Computed values

At the r²SCAN with HSE06 band edges level, Si on As's site in Na3Cd2AsO6 (C2/m) (in the growth that favours it most) (remark: further charges may be stable) shows a formation energy with Fermi level in mid gap of 1.27 eV. According to r²SCAN with HSE06 band edges, Y on Sr's site in SrC2O2N2 (R3c) (in equilibrium with the phases into which the crystal would decompose) has a formation energy with Fermi level in mid gap of 0.79 eV. At the r²SCAN with HSE06 band edges level, indium replacing mercury (In$_{\mathrm{Hg}}$) in Cu$_2$HgO$_4$ (I4$_1$/a) (in equilibrium with the phases into which the crystal would decompose) (remark: further charges may be stable) shows a formation energy with Fermi level in mid gap of -0.54 eV. At the r²SCAN with HSE06 band edges level, Al on Zn's site in ZnTaO3F (P-1) (in the growth that favours it most) (remark: further charges may be stable) shows a formation energy with Fermi level in mid gap of 0.13 eV. At the r²SCAN+rVV10 with HSE06 band edges level, zirconium replacing yttrium (Zr$_{\mathrm{Y}}$) in YMgAlSe$_4$ (Imma) (in the growth that favours it most) shows a formation energy with Fermi level in mid gap of -0.64 eV. At the r²SCAN+rVV10 with HSE06 band edges level, a molybdenum antisite on the tungsten site (Mo$_{\mathrm{W}}$) in WMoS$_4$ (Amm2) (in the growth that favours it most) shows a formation energy with Fermi level in mid gap of -0.03 eV. At the r²SCAN with HSE06 band edges level, P on In's site in InAlP2 (P-4m2) (in the growth that favours it most) shows a formation energy with Fermi level in mid gap of 1.85 eV. According to r²SCAN with HSE06 band edges, fluorine replacing oxygen (F$_{\mathrm{O}}$) in beta-Ga$_2$O$_3$ (C2/m) (site 4i at 0.16 0 0.61, in the growth that favours it most) has a formation energy with Fermi level in mid gap of -0.92 eV.